DFT results

* orthorhombic Pd8Au2B (space group Imm2, No. 44): r2SCAN field gradient Vzz (B) -0.48 ×10²¹ V/m², field gradient's asymmetry (B) 0.21, quadrupole coupling size (B) 0.471 MHz, highest NQR line (B) 0.237 MHz